Task: estimate the r²SCAN result for antifluorite Rb2O [Fm-3m].
Answer: unit cell volume (Z = 4) 307.1 Å³